Simulation summary

With MACE-MPA-0 (machine-learned potential), we obtain for Mn3Fe2Co [No. 8] a unit cell volume of 136.5 Å³, a number of atoms in the cell of 12 and a volume per atom of 11.37 Å³.
With MS-B86bl, we obtain for ordered ZnSn0.5Si0.5Sb2 [No. 82] a unit cell volume (16 atoms) of 476.2 Å³.
Calculations on C14H16N2O3S [No. 7] with r2SCAN+rVV10 yield a unit cell volume (Z = 2) of 675.4 Å³.
Calculations on hafnium indium carbide MAX phase with r2SCAN+rVV10 yield a unit cell volume (8 atoms) of 139.3 Å³.
With DFT-PBE, we obtain for CaF2-type platinum dialuminide a unit cell volume of 211.0 Å³ and a number of atoms in the cell of 12.
With PET-OMat-S (machine-learned potential), we obtain for Co3Ru [No. 187] a unit cell volume (Z = 1) of 46.94 Å³.
With DFT-HSE06, we obtain for TaNbC [No. 157] a unit cell volume of 123.8 Å³, a number of formula units Z of 3 and a volume per atom of 13.76 Å³.
Calculations on NaNdW2O8 [I-4] with DFT-r2SCAN yield a unit cell volume (24 atoms) of 321.4 Å³ and a volume per atom of 13.39 Å³.
With r2SCANh, we obtain for K2CdSnTeSeS2 [No. 8] a unit cell volume (Z = 2) of 468.0 Å³.
Calculations on KGaSnSe4 [I222] with optB88-vdW yield a unit cell volume (Z = 2) of 434.8 Å³ and a volume per atom of 31.06 Å³.
Calculations on RbUSbO6 [No. 74] with DFT-r2SCAN yield a unit cell volume of 619.6 Å³ and a number of atoms in the cell of 36.
With DFT-PBEsol, we obtain for Hf4CuZn [No. 123] a unit cell volume of 111.4 Å³ and a number of atoms in the cell of 6.